SrLaMgRuO6 (Pc) by r2SCAN -> slope of E_g versus pressure -5.8 meV/GPa, theoretical band gap volume deformation potential 0.86 eV, theoretical a_V (lowest direct gap) 0.46 eV, logarithmic volume derivative of the magnetic moment 0.17, bulk modulus B 148 GPa
Al(SO4)(OH) (C2/c) by r2SCAN -> slope of E_g versus pressure 67.3 meV/GPa, theoretical band gap volume deformation potential -5.61 eV, theoretical a_V (lowest direct gap) -5.32 eV, bulk modulus B 83.3 GPa